Simulation summary

r2SCAN predicts that Mg 2p in MgCa2BaSi2O8 in P-3 (reference: magnesium, in space group 194) has a binding energy EB (E_VBM = 0) of 48.08 eV, a core-level ΔEb of -1.42 eV, an initial-state BE shift of -3.93 eV and a final-state screening contribution to the chemical shift of 2.51 eV. HSE06 gives Hg 4f7/2 in ordered Mg0.25Hg0.75Te in P-43m a binding energy EB (E_VBM = 0) of 98.45 eV. HSE06 predicts that V 2p3/2 in Ba2VO9P2 in C2/c has a binding energy EB (E_VBM = 0) of 513.39 eV. HSE06 predicts that the Sc 2p3/2 core level of ScAl3N4 in Cm has a binding energy EB (E_VBM = 0) of 396.51 eV. HSE06 predicts that Ba 3d5/2 in Ba3Si2B6O16 in P-1 has a binding energy EB (E_VBM = 0) of 773.23 eV. HSE06 gives Sb 3d5/2 in Sb2TeSe2 in R3m a binding energy EB (E_VBM = 0) of 526.09 eV. r2SCAN gives Ba 3d in BaGe4O9 in P321 (reference: barium, in space group 229) a binding energy EB (E_VBM = 0) of 778.13 eV, a core-level ΔEb of -2.37 eV, an initial-state BE shift of -4.73 eV and a final-state screening contribution to the chemical shift of 2.36 eV. HSE06 predicts that Y 3d5/2 in YLa3O6 in R-3 has a binding energy EB (E_VBM = 0) of 152.73 eV. r2SCAN+U predicts that V 2p3/2 in MoVO5 in P4/n has a binding energy EB (E_VBM = 0) of 517.02 eV. r2SCAN predicts that Ba 3d in Mg2BaSb2 in P-3m1 (reference: barium, in space group 229) has a binding energy EB (E_VBM = 0) of 780.01 eV, a core-level ΔEb of -0.49 eV, an initial-state BE shift of -1.45 eV and a final-state screening contribution to the chemical shift of 0.96 eV. r2SCAN gives Ti 2p in NbTiLaO6 in C2 (reference: titanium, in space group 194) a binding energy EB (E_VBM = 0) of 455.06 eV, a core-level ΔEb of 1.26 eV, an initial-state BE shift of -0.65 eV and a final-state screening contribution to the chemical shift of 1.91 eV. HSE06 gives the C 1s core level of La(CN2)F in Cmcm a binding energy EB (E_VBM = 0) of 284.57 eV. HSE06 predicts that O 1s in M-type TaLuO4 in C2/c has a binding energy EB (E_VBM = 0) of 526.57 eV. HSE06 predicts that Nb 3d5/2 in Nb2P4O15 in P21 has a binding energy EB (E_VBM = 0) of 203.11 eV. r2SCAN gives O 1s in lithiowodginite (Ta3LiO8) (reference: IrO2, in space group 136) a binding energy EB (E_VBM = 0) of 527.91 eV, a core-level ΔEb of -2.09 eV, an initial-state BE shift of -3.59 eV and a final-state screening contribution to the chemical shift of 1.50 eV. r2SCAN gives O 1s in Hf3GeO8 in I-42m (reference: IrO2, in space group 136) a binding energy EB (E_VBM = 0) of 528.24 eV, a core-level ΔEb of -1.76 eV, an initial-state BE shift of -3.49 eV and a final-state screening contribution to the chemical shift of 1.73 eV.